AuLaSb in P6_3/mmc, hexagonal
functional: r2SCAN+rVV10
rms displacement at 298 K (La, c): 0.084 Å
rms displacement at 298 K (La, perpendicular to c): 0.084 Å
rms displacement at 298 K (Au, c): 0.128 Å
rms displacement at 298 K (Au, perpendicular to c): 0.095 Å
rms displacement at 298 K (Sb, c): 0.090 Å
rms displacement at 298 K (Sb, perpendicular to c): 0.080 Å

Cu2BaGeSe4 in I222, orthorhombic, ε_biax = -0.75% in the (001) plane
functional: r2SCAN meta-GGA
lattice constant a: 6.479 Å
lattice constant b: 7.609 Å
lattice constant c: 8.416 Å
density: 5.227 g/cm³
mean distance to the nearest neighbour: 2.444 Å
shortest distance from Ge to its first shell of neighbours: 2.376 Å
measured: unstrained Cu2BaGeSe4 (trigonal, P31): density 5.462 g/cm³ (single crystal, from X-ray cell)

Sr3P14 in P21/c, Se on P's site, site 4e at 0.43 0.55 0.82
functional: r2SCAN with HSE06 band edges
remark: further charges may be stable
emission width at 300 K (hole capture at charge 0): 0.43 eV

Zn3Be2S3Te2 in R3m, rhombohedral
functional: HLE16
calculated band gap: 1.67 eV

CeP2 (cerium diphosphide) in P2_1/c, monoclinic
functional: r2SCAN meta-GGA
net moment: 0.32 μB/atom

Hg2GeTe4 in I-4
functional: r2SCAN+rVV10
shear modulus: 16.2 GPa
Young's modulus: 41.8 GPa
Poisson ratio: 0.29
density: 7.17 g/cm³
hydrostatic bulk modulus: 32.7 GPa
universal anisotropy index: 1.0

TiAl5 in Cmmm
functional: r2SCAN meta-GGA
volume: 15.8 Å³/atom

CdRh2O4 in Fd-3m
functional: r2SCAN meta-GGA
lattice thermal conductivity in its best direction at 300 K by the Boltzmann equation in r2SCAN: 25.14 W/(m K)

ZrNaCs2OF5 in I4mm, tetragonal
functional: r2SCAN meta-GGA
mean electron mass: 10.00 m_e

GdVO4(100) [I4_1/amd]/CdTe(110) [F-43m] interface
functional: r2SCAN+rVV10 with HSE06 band edges
remark: 4f levels left out
valence offset (film less substrate): -3.18 eV
conduction offset (film less substrate): -0.01 eV

TbN in Fm-3m, (210) surface, ending in TbN over TbN
functional: r2SCAN meta-GGA
surface energy: 1.66 J/m2

CoNi2RuCu3 in Imm2
functional: r2SCAN meta-GGA
energy of formation: 0.17 eV/atom

BaW2TeO9 in P21, La on Ba's site
functional: r2SCAN with HSE06 band edges
remark: further charges may be stable
unpaired electrons (charge +1): 0.00
unpaired electrons (charge 0): 1

Eu2O2Te in P-3m1, trigonal
functional: PBEsol+SOC
calculated band gap: 0.00 eV

Al(100) [Fm-3m] on Ir2Si(100) [Pnma], fit 2
functional: r2SCAN+rVV10
work of separation: 5.04 J/m²
shortest distance across: 2.39 Å
contact potential: -0.322 eV

Al6Ga12V in R-3, rhombohedral
functional: r2SCAN meta-GGA
permittivity at 633 nm (ε1): -17
permittivity at 633 nm (ε2): 45